Simulation summary

At the TPSS level, Si₃Ge₅O₁₆ in #1 shows a cell volume V of 317.0 Å³, a number of atoms in the cell of 24 and a volume per atom of 13.21 Å³.
At the r²SCAN level, CaBaH₂O₂At₂ in #8 shows a volume of the unit cell of 410.7 Å³ and a number of formula units Z of 2.
According to PET-OMAD-S (machine-learned potential), ScZn2 in P-3m1 has a cell volume V (6 atoms) of 98.05 Å³.
According to PBEsol, Lu₆AsS₄ in #63 has a volume of the unit cell (44 atoms) of 875.2 Å³ and a volume per atom of 19.89 Å³.
At the r²SCAN level, LiNbSi₂O₇·3H₂O in #1 shows a unit cell volume (40 atoms) of 382.0 Å³.
According to PET-OMAD-S (machine-learned potential), ZnSn₂Se₃ in #164 has a unit cell volume of 140.2 Å³ and a number of formula units Z of 1.
According to rev-vdW-DF2, AlB3N4 in Cm has a unit-cell volume of 137.3 Å³ and a number of atoms in the cell of 16.
According to r²SCAN, Sc3InO in Cmcm has a cell volume of 360.8 Å³, a number of atoms in the cell of 20 and a volume per atom of 18.04 Å³.
According to r²SCAN, Ti2PdCu2Zn2 in R-3m has a volume of the conventional unit cell (hexagonal axes) of 291.3 Å³ and a number of atoms in the cell of 21.
At the r2SCAN+rVV10 level, C₉H₁₀O₄ in #2 shows a conventional cell volume of 391.0 Å³, a number of atoms in the cell of 46 and a volume per atom of 8.500 Å³.
According to PBEsol, Cu₂Rh₄Sc₂B in #139 has a conventional cell volume (Z = 2) of 240.6 Å³.
At the vdW-DF3-opt2 level, Ba₃SeTe₂ in #71 shows a unit-cell volume (12 atoms) of 485.8 Å³ and a volume per atom of 40.48 Å³.
According to PBE, PdNaF₃ in #63 has a conventional cell volume of 363.6 Å³ and a number of formula units Z of 4.
According to PBEsol, Hg₈Mg₇CaO₁₆ in #12 has a conventional cell volume (64 atoms) of 876.8 Å³.
At the PBEsol level, Rh₅Pd₃Mo in #44 shows a unit-cell volume (18 atoms) of 251.2 Å³ and a volume per atom of 13.95 Å³.
According to r²SCAN, Cd₃BeS₄ in #121 has a conventional cell volume of 353.7 Å³ and a number of atoms in the cell of 16.